Simulation summary

According to r2SCAN+rVV10, Hg1 K2 P2 Rb2 in No. 166 has a magnitude of C_Q(K) of 4.60 MHz, a highest ν_NQR(K) of 2.30 MHz, an EFG V_zz (P) of 5.45 ×10²¹ V/m² and an asymmetry parameter η of the P EFG tensor of 0.00.
At the r2SCAN level, Mn2 N1 Ni1 Rh1 in No. 123 shows a magnitude of C_Q(N) of 1.18 MHz and a highest ν_NQR(N) of 0.888 MHz.
According to r2SCAN+rVV10, As4 Cl1 Cu1 S3 in No. 57 has a magnitude of C_Q(Cl) of 15.4 MHz and a highest ν_NQR(Cl) of 7.78 MHz.
According to r2SCAN+rVV10, RbLiSeCl6 in P312 has a magnitude of C_Q(Li) of 0.012 MHz, a highest ν_NQR(Li) of 0.006 MHz, an EFG V_zz (Se) of -0.102 ×10²¹ V/m², an asymmetry parameter η of the Se EFG tensor of 0.00, an EFG V_zz (Cl) of 21.7 ×10²¹ V/m² and an asymmetry parameter η of the Cl EFG tensor of 0.13.
At the r2SCAN+rVV10 level, Ba1 Hf1 Sb2 in No. 166 shows a magnitude of C_Q(Hf) of 387 MHz, a highest ν_NQR(Hf) of 83.0 MHz, an EFG V_zz (Sb) of -2.72 ×10²¹ V/m², an asymmetry parameter η of the Sb EFG tensor of 0.00, a magnitude of C_Q(Sb) of 35.7 MHz and a highest ν_NQR(Sb) of 10.7 MHz.
At the r2SCAN level, Cs4 O5 Rb2 Zn2 in No. 12 shows a magnitude of C_Q(Zn) of 58.8 MHz and a highest ν_NQR(Zn) of 17.5 MHz.
According to r2SCAN, Cr2 Se4 Ti1 in No. 12 has a magnitude of C_Q(Ti) of 15.7 MHz and a highest ν_NQR(Ti) of 3.09 MHz.
At the r2SCAN level, Ga2 Ir2 Na1 in No. 127 shows a magnitude of C_Q(Ga) of 23.0 MHz and a highest ν_NQR(Ga) of 11.6 MHz.